First-principles data

Compound & Method & Average DOS within approximately ±0.2 eV of the Fermi level [states/eV per atom] & ⟨v_F⟩ [10⁵ m/s] & Spin polarization P close to the Fermi level [%] & Largest local spin magnetic moment μ_spin [μ_B] \\
\hline
L12 PtNi3 & DFT (PBEsol) & 1.606 & 2.583 & -62.39 & 0.709 \\